DFT results

crystalline Ta₃Rh gate electrode on a-ZrO₂, with 2 interfacial O atoms per nm² / r²SCAN with HSE06 band edges (remark: a learned potential made the glass; doubtful) / Schottky barrier Φ_p 3.958 eV
interface between a-Si₀.₆Mg₀.₄O₁.₆ and 4H-SiC / r²SCAN with hybrid band edges (remark: a learned potential made the glass) / hole tunneling barrier 2.792 eV
largely disordered SrZr gate electrode on a-ZrO₂, with 4.5 interfacial O atoms per nm² / r²SCAN with HSE06 band edges (remark: a learned potential made the glass; doubtful) / Schottky barrier Φ_p 4.46 eV
CsCl-type TmTl(100)/orthorhombic SrSnO₃(010) / r²SCAN+rVV10 with HSE06 band edges (remark: this method failed a lab check: a barrier's change between two metals on one substrate; 4f levels left out) / Schottky barrier Φ_p 3.73 eV
interface between a-AlScO₃ and GaN / r²SCAN with hybrid band edges (remark: a learned potential made the glass) / hole tunneling barrier 1.25 eV